rhombohedral CoSi(BO<sub>3</sub>)<sub>2</sub> (R-3) by r2SCAN+U => mean phonon frequency (Co) 202 cm-1, mean phonon frequency (Si) 497 cm-1, mean phonon frequency (B) 915 cm-1, mean phonon frequency (O) 583 cm-1